Crystal	Symmetry	Method	Remark	Result
SnSeS	R-3m, No. 166	rev-vdW-DF2	-	cell volume V (hexagonal axes, 18 atoms) 454.1 Å³; volume per atom 25.23 Å³
Ba2Mn3O8	C2/m	DFT-PBE	-	cell volume V (Z = 2) 358.5 Å³; volume per atom 13.79 Å³
SrMgPd2Zn	I-4m2, No. 119	DFT-PBEsol	-	cell volume V 202.9 Å³; number of formula units Z 2
SrLaAuSi3	Amm2, No. 38	PET-MAD-S 1.6 (machine-learned potential)	-	cell volume V (24 atoms) 551.6 Å³; volume per atom 22.98 Å³
beta-GaSe	P63/mmc	PBE+D3(BJ)	-	cell volume V (Z = 4) 196.2 Å³
IrBiSe	P213	DFT-PBEsol	-	cell volume V (Z = 4) 249.8 Å³
Ta3Fe2Ru2	I4/mmm, No. 139	DFT-r2SCAN	-	cell volume V 206.9 Å³; number of atoms in the cell 14
TiZn	Cmmm, No. 65	TM	-	cell volume V (4 atoms) 60.14 Å³
ScAl2BiO6	R3, No. 146	SCAN	-	cell volume V (hexagonal axes, 30 atoms) 310.5 Å³
ScAsTe	Pnma	r2SCAN+D4	-	cell volume V 266.3 Å³; number of atoms in the cell 12
ordered Sn0.2Si0.3Ge0.5	R3m, No. 160	DFT-PBE	-	cell volume V (hexagonal axes) 751.9 Å³; number of atoms in the cell 30
Ti6C5	C2/m, No. 12	DFT-r2SCAN	-	cell volume V (22 atoms) 244.2 Å³
K5Na5Ga2O8	Pmc21, No. 26	DFT-r2SCAN	-	cell volume V 621.2 Å³; number of formula units Z 2
Er3Al5O12 garnet	-	optB88-vdW	-	cell volume V 1731 Å³; number of formula units Z 8; volume per atom 10.82 Å³
Ba4CoAu	C2/m	DFT (LDA)	-	cell volume V (12 atoms) 450.6 Å³; volume per atom 37.55 Å³
LiNbO3-type ZnSnO3	-	DFT-PBEsol	-	cell volume V (hexagonal axes, Z = 6) 337.0 Å³
Pr2CdTiO6	Fm-3m	PET-OMat-S (machine-learned potential)	-	cell volume V (Z = 4) 543.7 Å³
ZrSnS3	Pnma	vdW-DF3-opt2	-	cell volume V 471.0 Å³; number of formula units Z 4
D022 VAl3	-	HSE03	-	cell volume V (Z = 2) 115.3 Å³
NaCd2AuS4	Cmmm, No. 65	r2SCANh	-	cell volume V 334.6 Å³; number of atoms in the cell 16
CsCl-type MnHg	Pm-3m	PET-OMat-S (machine-learned potential)	not the ground state	cell volume V 36.97 Å³; number of formula units Z 1
CsSbO2	C2/c, No. 15	r2SCAN+rVV10	-	cell volume V 369.0 Å³; number of atoms in the cell 16
Zr4CoGa	P4/mcc, No. 124	DFT-PBEsol	-	cell volume V 225.5 Å³; number of formula units Z 2
Mg2SrS3	P-3m1, No. 164	MS0	-	cell volume V 124.0 Å³; number of formula units Z 1; volume per atom 20.66 Å³
Sn5Ge2Si3	R3m, No. 160	GFN1-xTB (tight binding)	-	cell volume V (hexagonal axes) 835.9 Å³; number of formula units Z 3
OsP2O	P21/m	DFT-r2SCAN	-	cell volume V (Z = 2) 116.6 Å³; volume per atom 14.58 Å³
YRh3C	Pm-3m, No. 221	DFT-r2SCAN	-	cell volume V 71.50 Å³; number of formula units Z 1
MgLa2Y	P4mm	MACE-MPA-0 (machine-learned potential)	-	cell volume V 130.4 Å³; number of atoms in the cell 4
Sr8Be2GeSi5O16(BO3)4	P2, No. 3	DFT-r2SCAN	-	cell volume V 596.6 Å³; number of formula units Z 1
PdCu2	Fd-3m, No. 227	DFT-HSE06	-	cell volume V 311.6 Å³; number of atoms in the cell 24; volume per atom 12.99 Å³
SnPtSSe3	Pm	rev-vdW-DF2	-	cell volume V (12 atoms) 273.2 Å³
Ti2AgZn	P4/mmm, No. 123	MACE-MPA-0 (machine-learned potential)	-	cell volume V (4 atoms) 65.97 Å³